Computed values

Measurements on PbI2 (P-3m1) find a bulk modulus of 15.3 GPa. Measurements on PbI2 (phase not stated) find a pressure slope of the gap of -165 meV/GPa (80 K, shift of n = 1 exciton peak). Within r2SCAN+rVV10, 12R-PbI₂ is found to have a gap slope with pressure of -145 meV/GPa, a theoretical gap slope with log volume of 2.04 eV, a theoretical least direct gap slope with log volume of 2.04 eV and a hydrostatic bulk modulus of 14.1 GPa.

NaAlSbH in R3̄m, rhombohedral was studied in r2SCAN shifted to the HSE06 gap, where its theoretical onset above band gap equals 0.63 eV, its onset of direct absorption at 10 per μm equals 3.15 eV, its direct absorption at 589 nm equals 0.00 per μm and its efficiency of an ideal solar cell 0.5 μm thick by direct absorption equals 5.6 %.

Sr₄ZrN₄ in P1̄, triclinic was studied in HSE06 with spin–orbit coupling, where its undoped Seebeck coefficient (best conducting, 900 K) equals -825 μV/K, its undoped Seebeck coefficient (second, 900 K) equals -849 μV/K and its undoped Seebeck coefficient (third, 900 K) equals -828 μV/K.

ScInO3 in R-3 was studied in r²SCAN, where its distance to the next valence band equals 0.00 eV.